{"formula": "antifluorite Mg2C", "case": "+0.75% biaxial strain in the (110) plane", "xc": "DFT-LDA", "lowest optical phonon at the zone centre (negative if imaginary) [cm⁻¹]": 372.2, "mean electronic relative permittivity": 8.507, "long-wavelength refractive index (mean over directions)": 2.917}
{"formula": "tetragonal ZnBaPF", "sg": "P4/nmm, No. 129", "xc": "r2SCAN meta-GGA", "mean phonon frequency (Ba) [cm-1]": 101, "mean phonon frequency (Zn) [cm-1]": 127, "mean phonon frequency (P) [cm-1]": 236, "mean phonon frequency (F) [cm-1]": 237}
{"formula": "monoclinic Zn2Sr2Sb3", "sg": "C2/m, No. 12", "xc": "r2SCAN+rVV10", "formation energy [eV/atom]": -0.77}
{"formula": "orthorhombic CdCu2SiTe2Se2", "sg": "Fmm2, No. 42", "xc": "HSE06+SOC", "undoped Seebeck coefficient with scattering by density of states (600 K) [μV/K]": -784, "undoped Seebeck coefficient with scattering by density of states (900 K) [μV/K]": -572}